Computed values

* CsRb2Al3F12 in R-3m: DFT-r2SCAN VB1–VB2 splitting 0.00 eV
* ZrIrZnAl in F-43m: DFT-r2SCAN VB1–VB2 splitting 0.00 eV
* BaSr4U3O14 in No. 64: DFT-r2SCAN VB1–VB2 splitting 0.00 eV
* BaBi2Nb2O9 in No. 36: DFT-r2SCAN VB1–VB2 splitting 0.00 eV
* C19H17N in No. 4: r2SCAN+rVV10 VB1–VB2 splitting 0.03 eV
* calcium ferrite-type SrIn2O4: DFT-r2SCAN VB1–VB2 splitting 0.00 eV
* RbLiScBr5 in C2/c: r2SCAN+rVV10 VB1–VB2 splitting 0.01 eV
* Sr5Si2P6 in No. 55: r2SCAN+rVV10 VB1–VB2 splitting 0.00 eV
* Cs2SrPbBr6 in No. 123: r2SCAN+rVV10 VB1–VB2 splitting 1.22 eV
* AgSb(SO4)2 in No. 148: DFT-r2SCAN VB1–VB2 splitting 0.42 eV
* Cs2Sr2BiP in No. 99: r2SCAN+rVV10 VB1–VB2 splitting 0.00 eV
* K2NaYF6 in No. 225: DFT-r2SCAN VB1–VB2 splitting 0.00 eV